HSE predicts that Ni₂Te₃O₈ (C2/c) has a computed band gap of 4.37 eV.